| compound | symmetry | method | result |
|---|---|---|---|
| Ta₂CTe₂ | No. 164 | DFT-PBE | conventional cell volume 105.3 Å³; number of formula units Z 1 |
| SrNiAuZn₂ | No. 63 | r²SCAN+rVV10 | conventional cell volume 380.7 Å³; number of atoms in the cell 20 |
| breithauptite (NiSb) | No. 194 | DFT-PBE | conventional cell volume 70.60 Å³; number of atoms in the cell 4; volume per atom 17.65 Å³ |
| TaMoRuNi₅ | No. 25 | DFT-PBEsol | conventional cell volume (8 atoms) 97.32 Å³ |
| ordered CdS₀.₅Te₀.₅ | No. 156 | PET-OMat-S (machine-learned potential) | conventional cell volume 124.2 Å³; number of atoms in the cell 4 |
| SrAl₂O₄ | No. 5 | DFT-r2SCAN | conventional cell volume 385.9 Å³; number of atoms in the cell 28; volume per atom 13.78 Å³ |
| SrCa2WO6 | Pc | DFT-r2SCAN | conventional cell volume (20 atoms) 267.4 Å³ |
| B2 NiAl | Pm-3m | DFT (LDA) | conventional cell volume (2 atoms) 22.76 Å³; volume per atom 11.38 Å³ |